Gd2Co7-type La₂Ni₇, (0001) surface; r2SCAN; adsorption energy of H₂O calculated with the r²SCAN functional -0.74 eV; adsorption energy of NH₃ calculated with the r²SCAN functional -0.71 eV; H₂O adsorption energy minus NH₃ adsorption energy with the r2SCAN meta-GGA functional -0.029 eV